DFT results

tetragonal TiAgGa (#129); DFT (PBEsol); enthalpy of formation -0.20 eV atom⁻¹
HfTi5Te2 (P-4m2), (110) surface; r2SCAN+rVV10; surface formation energy 1.39 J/m^2
monoclinic potassium dititanate (#12); r2SCAN meta-GGA; dE_g/dP 2.3 meV/GPa; calculated volumetric deformation potential of the energy gap -0.14 eV; calculated logarithmic volume derivative of the minimum direct bandgap -0.16 eV; bulk modulus (K) 62.7 GPa
orthorhombic ZrP<sub>2</sub>S<sub>7</sub> (100) (#70), S termination above S and S; r2SCAN+rVV10; surface formation energy 0.28 J/m^2
orthorhombic V<sub>5</sub>Al (#65), on the lattice of Nb5Al; SevenNet-l3i5 (machine-learned potential); softest optical mode frequency at q = 0 (negative if unstable) -91.28 cm⁻¹
a-Si<sub>0.77</sub>Y<sub>0.18</sub>Ca<sub>0.05</sub>O<sub>x</sub>N<sub>y</sub> (N/(N+O) = 0.43); r2SCAN+rVV10 (remark: a learned potential made the glass); Cahill-Pohl lower limit to the thermal conductivity at 300 K 1.2 W/(m K); high-temperature k<sub>min</sub> from the Cahill model 1.5 W/(m K); longitudinal elastic wave speed 6.85 km/s; shear wave velocity 3.82 km/s
rhombohedral Ni<sub>3</sub>Cu (#166); DFT (PBEsol); intrinsic resistivity at 300 K 2.3 μΩ·cm
alpha-germanium monoselenide (#62), +1.5% uniaxial strain along [010]; TM; CBM effective mass 0.26 m_e